spinel ZnCr2O4 (311), outermost layer half a plane of Cr, subsurface 3 O / r2SCAN+U / average surface energy 2.03 J m-2 / position of filled surface states above the valence band edge 1.25 eV / empty surface state depth below E_C 1.00 eV / isotropic part of the mean tensile surface stress 0.1 N/m
Cu2InGaTe4 (copper indium gallium telluride) (I-42m), (101) surface plane, outermost layer In, subsurface Te and, on the other side, outermost layer Te, subsurface Cu / r2SCAN+rVV10 / average surface energy 0.68 J m-2 / isotropic part of the mean tensile surface stress 1.0 N/m
FeCr2Te4 (iron chromium telluride) (C2/m), (001) surface plane, outermost layer Te, subsurface Fe and, on the other side, outermost layer Cr, subsurface Te / r2SCAN / average surface energy 0.69 J m-2 / isotropic part of the mean tensile surface stress 0.9 N/m
Heusler Cu2HfAl (Fm-3m), (111) surface, ending in Hf over Cu and, on the other side, ending in Cu over Al / r2SCAN / average surface energy 2.03 J m-2 / isotropic part of the mean tensile surface stress 2.9 N/m
ZrCuSiAs (001) (P4/nmm), outermost layer 2 Cu, subsurface As and, on the other side, outermost layer As, subsurface Zr / r2SCAN / average surface energy 1.51 J m-2 / isotropic part of the mean tensile surface stress 1.5 N/m
La2PdAu3Ge4 (lanthanum palladium gold germanide) (P4mm), (112) surface plane, outermost layer PdGe, subsurface La2Au2Ge2 and, on the other side, outermost layer Au, subsurface Ge / r2SCAN / average surface energy 0.96 J m-2 / isotropic part of the mean tensile surface stress 1.5 N/m
RbOs2O6 (Fd-3m), (210) surface, ending in O over RbO2, O and Os2O2 and, on the other side, ending in Os2O2 over O / r2SCAN / average surface energy 0.84 J m-2 / isotropic part of the mean tensile surface stress 0.0 N/m
BaMnSb2 (barium manganese antimonide) (I4/mmm), (105) surface plane, outermost layer Sb, subsurface Mn and, on the other side, outermost layer Mn, subsurface BaSb / r2SCAN+rVV10 / average surface energy 0.66 J m-2 / isotropic part of the mean tensile surface stress 0.4 N/m
Ba2Cu3P4 (barium copper phosphide) (Ibam), (010) surface plane, outermost layer Ba, subsurface P and, on the other side, outermost layer Cu, subsurface Ba / r2SCAN / average surface energy 0.61 J m-2 / isotropic part of the mean tensile surface stress 0.5 N/m
BaMg2Ti2O7 (barium magnesium titanium oxide) (Imm2), (110) surface plane, outermost layer half a plane of Ba, subsurface O / r2SCAN / average surface energy 1.00 J m-2 / position of filled surface states above the valence band edge 0.12 eV / isotropic part of the mean tensile surface stress 2.4 N/m
B2 YMg (100), outermost layer Mg, subsurface Y and, on the other side, outermost layer Y, subsurface Mg / r2SCAN / average surface energy 1.03 J m-2 / isotropic part of the mean tensile surface stress 1.4 N/m
Th3P4-type Nd3S4 (100), outermost layer half a plane of S, subsurface Nd and, on the other side, outermost layer half a plane of S, subsurface 2 Nd / r2SCAN / average surface energy 0.72 J m-2 / isotropic part of the mean tensile surface stress 0.7 N/m